DFT results

Formula  Symmetry  Functional  Result
GdGe38NaS32Se8  P1  DFT-r2SCAN  unit cell volume 1888 Å³; number of formula units Z 1
Al<sub>2</sub>AsGa<sub>6</sub>P<sub>4</sub>Sb<sub>3</sub>  Cm  PET-OMat-S (machine-learned potential)  cell volume V 778.6 Å³; number of formula units Z 2
InO<sub>3</sub>W  Pmc2<sub>1</sub>  DFT-r2SCAN  volume of the conventional unit cell (70 atoms) 1128 Å³; volume per atom 16.12 Å³
MgCoO3  Pm-3m  PET-OMat-S (machine-learned potential)  cell volume V (Z = 1) 50.24 Å³